At the r²SCAN level, Pd₄Ca₃ [R3̄] shows a bulk modulus B0 of 58 GPa.